Calculations on cubic Mg1 S4 Sb2 (Fd-3m) with TASK yield a computed excess of the least direct gap over the band gap in TASK of 0.35 eV.

Calculations on monoclinic In4 N2 O11 (C2/c) with TASK yield a computed excess of the least direct gap over the band gap in TASK of 0.00 eV.

With TASK, we obtain for trigonal As1 Hg1 O3 (P-31m) a computed excess of the least direct gap over the band gap in TASK of 0.19 eV.